Bi2O6PbSn [R3] by LDA -> unit-cell volume (hexagonal axes) 464.6 Å³, number of atoms in the cell 30
MoN3W2 [I4/mmm] by r2SCAN+SOC -> unit-cell volume 123.4 Å³, number of atoms in the cell 12, volume per atom 10.28 Å³
BaYCuO3 [P21/m] by r²SCAN -> unit-cell volume 198.7 Å³, number of formula units Z 2
Hg2S3TeZn2 [Cm] by r²SCAN -> unit-cell volume 397.0 Å³, number of formula units Z 2, volume per atom 24.81 Å³
Ca4GaInIr2N2 [I4/mmm] by LDA -> unit-cell volume 365.2 Å³, number of atoms in the cell 20
In5N2Sb3 [Cm] by PET-MAD-S 1.6 (machine-learned potential) -> unit-cell volume 507.8 Å³, number of formula units Z 2
O7Sc5 [P-1] by r²SCAN -> unit-cell volume (Z = 1) 147.4 Å³
Pt2Zn [P6_3/mmc] by r²SCAN -> unit-cell volume (6 atoms) 88.51 Å³
hexagonal diamond Si [P63/mmc] by PBE -> unit-cell volume (4 atoms) 82.01 Å³
TeY [P4/nmm] by optB88-vdW -> unit-cell volume 117.6 Å³, number of atoms in the cell 4
CaTcO3 [Pnma] by HSE06 -> unit-cell volume 230.4 Å³, number of atoms in the cell 20
O6SbSr2Tl [R-3] by r²SCAN -> unit-cell volume (hexagonal axes) 421.2 Å³, number of formula units Z 3